Computed values

formula  space group  functional  result
Ga3AsSb2  P3m1  LDA  unit cell volume (Z = 1) 155.5 Å³
Nb2Fe3Ge  P63/mmc  r²SCAN  volume of the conventional unit cell (12 atoms) 166.4 Å³; volume per atom 13.87 Å³
CdMg$_4$Se$_5$  No. 160  r2SCAN+rVV10  unit-cell volume (hexagonal axes) 795.0 Å³; number of formula units Z 3
Ga$_4$La$_3$Na  No. 59  r2SCAN+rVV10  conventional cell volume (16 atoms) 438.4 Å³
Pd$_2$TiV$_5$  No. 115  r²SCAN  unit-cell volume (8 atoms) 113.3 Å³
MnCoGe  Cmcm  PET-OMat-S (machine-learned potential)  unit cell volume 147.7 Å³; number of formula units Z 4
Na$_3$P$_{11}$  No. 60  r²SCAN  unit-cell volume (Z = 4) 1286 Å³
K3Sc3Se2STe3  Cm  PET-MAD-S 1.6 (machine-learned potential)  cell volume (24 atoms) 685.6 Å³
cerium ditelluride (CeTe$_2$)  No. 71  r2SCAN+rVV10  unit-cell volume (12 atoms) 387.7 Å³
Br$_4$HgTl$_2$  No. 55  r2SCAN+rVV10  unit cell volume 460.6 Å³; number of formula units Z 2
BiGa$_4$NP$_2$  No. 25  PET-OMat-S (machine-learned potential)  cell volume (8 atoms) 167.1 Å³
BiGeInS  No. 156  LDA  unit cell volume (4 atoms) 108.5 Å³
AuPd  No. 129  EAM (force field)  unit cell volume (4 atoms) 63.42 Å³
Na$_3$Se$_6$Sm$_2$Tm  No. 12  r2SCAN+rVV10  conventional cell volume (24 atoms) 612.7 Å³
PZr$_3$  No. 63  r²SCAN  cell volume 320.2 Å³; number of formula units Z 4; volume per atom 20.01 Å³
copper(I) aluminate (CuAlO$_2$)  No. 166  PBEsol  unit cell volume (hexagonal axes) 110.5 Å³; number of formula units Z 3
Ba$_6$CsO$_{18}$Ru$_4$Ti  No. 164  r2SCAN+rVV10  volume of the unit cell 466.5 Å³; number of atoms in the cell 30
Ba$_6$GaIn$_3$Zn$_2$  No. 71  PBEsol  cell volume (24 atoms) 824.3 Å³
Fe$_4$KS$_5$  No. 12  r²SCAN  cell volume V 962.8 Å³; number of atoms in the cell 40
Mg$_9$N$_3$PSb$_2$  No. 123  r²SCAN  cell volume V (15 atoms) 235.5 Å³; volume per atom 15.70 Å³
B$_4$Co$_2$CrMg  No. 47  HSE06  unit cell volume (Z = 1) 70.16 Å³; volume per atom 8.770 Å³
Be$_{10}$S$_{13}$Zn$_3$  No. 173  r²SCAN  volume of the conventional unit cell (Z = 2) 809.6 Å³
FeCo10B3  Fm-3m  r²SCAN  cell volume V 1107 Å³; number of atoms in the cell 112
LaCO  C2/m  MACE-MPA-0+D3(BJ) (machine-learned potential)  unit cell volume 206.5 Å³; number of atoms in the cell 12